Computed values

At the r²SCAN level, monoclinic ordered TaAs₀.₅P₀.₅ (space group Cm) shows a mean distance from Ta to its 6 nearest neighbours of 2.576 Å.